First-principles data

According to r²SCAN+rVV10, NbB(010) [Cmcm] with a BaNbO3(100) [Pm-3m] overlayer has an interfacial work of separation of 2.94 J/m^2, a minimum atom–atom distance between film and substrate of 2.09 angstrom and an interfacial contact potential of -1.72 eV.

According to r²SCAN+rVV10, PrOI(001) [P4/nmm] with a Fe(100) [Im-3m] overlayer (remark: this method failed a lab check: work of separation) has an interfacial work of separation of 0.34 J/m^2.

At the r²SCAN+rVV10 level, Pnma LaFeO3(110) on P63/mmc MoSe2(0001) shows an interfacial work of separation of 0.375 J/m^2, a minimum atom–atom distance between film and substrate of 3.16 angstrom and an interface dipole potential of -0.0865 eV.

At the r²SCAN+rVV10 level, ZrO2(001) [P4_2/nmc] with a BAs(110) [F-43m] overlayer shows an interfacial work of separation of 1.28 J/m^2, a minimum atom–atom distance between film and substrate of 1.44 angstrom and an interface dipole potential of 1.04 eV.

According to r²SCAN+rVV10, CaO(100) [Fm-3m] with a Ti5Si4(001) [P4_12_12] overlayer (remark: this method failed a lab check: work of separation) has an interfacial work of separation of 1.39 J/m^2.

According to r²SCAN+rVV10, SmSI(0001) [R-3m] with an YAg(111) [Pm-3m] overlayer (remark: this method failed a lab check: work of separation) has an interfacial work of separation of 0.47 J/m^2.

According to r²SCAN+rVV10, Fm-3m PbS(100) on I-4 Hg2GeSe4(001) has an interfacial work of separation of 0.423 J/m^2, a minimum atom–atom distance between film and substrate of 3.07 angstrom and an interface dipole potential of -0.168 eV.

At the r²SCAN+rVV10 level, R-3c Ni3C(01-12) on Pm-3m LaB6(111) shows an interfacial work of separation of 3.08 J/m^2, a minimum atom–atom distance between film and substrate of 1.90 angstrom and an interfacial contact potential of 0.73 eV.